Computed values

With r2SCAN+rVV10, we obtain for La4Si4I3 (C2/m) a unit cell volume (Z = 4) of 1299 Å³. Calculations on TaAl (P21/m) with r²SCAN yield a unit cell volume of 66.27 Å³ and a number of formula units Z of 2. Calculations on GeC (germanium carbide) (P4_2/mnm) with SevenNet-l3i5 (machine-learned potential) yield a unit cell volume (Z = 4) of 101.5 Å³ and a volume per atom of 12.68 Å³. Calculations on In2Ba6NF (Fm-3m) with PET-MAD-S 1.6 (machine-learned potential) yield a unit cell volume (Z = 4) of 1375 Å³. Calculations on Mo5W4Nb (P4/mmm) with PBEsol yield a unit cell volume of 156.3 Å³ and a number of formula units Z of 1. With PBEsol, we obtain for GaBa6Sb2 (P-62m) a unit cell volume of 361.2 Å³, a number of atoms in the cell of 9 and a volume per atom of 40.13 Å³. With r²SCAN, we obtain for MgRuCo2C (P4/mmm) a unit cell volume (5 atoms) of 57.91 Å³ and a volume per atom of 11.58 Å³. Calculations on IrZr2Hf (I-42m) with r²SCAN yield a unit cell volume (Z = 8) of 658.9 Å³ and a volume per atom of 20.59 Å³. Calculations on TlLiO (Pmmn) with MACE-MPA-0+D3(BJ) (machine-learned potential) yield a unit cell volume (6 atoms) of 110.0 Å³. Calculations on Cr2Gd2O7 (I4_1/a) with r2SCAN+U yield a unit cell volume of 505.1 Å³ and a number of formula units Z of 4. Calculations on Sn2GeSe3 (C2/c) with r²SCAN yield a unit cell volume (Z = 4) of 616.0 Å³. Calculations on PdAgIO6 (P-31c) with r²SCAN yield a unit cell volume of 234.0 Å³ and a number of atoms in the cell of 18. Calculations on CrB-type yttrium monosilicide (Cmcm) with r2SCAN+SOC yield a unit cell volume of 173.8 Å³ and a number of formula units Z of 4. With r2SCAN+rVV10, we obtain for Sn2Zn4SeS3Cl8 (P2/c) a unit cell volume of 894.2 Å³ and a number of formula units Z of 2. With r²SCAN, we obtain for Sc4TeSe5 (C2) a unit cell volume of 507.2 Å³ and a number of atoms in the cell of 20. Calculations on Mn3Li3SiAs2 (P-62m) with r²SCAN yield a unit cell volume (9 atoms) of 141.2 Å³ and a volume per atom of 15.69 Å³.